DFT results

At the r2SCAN level, tetragonal Ni3Pt in I4/mmm shows a ΔH_f of -0.09 eV per atom.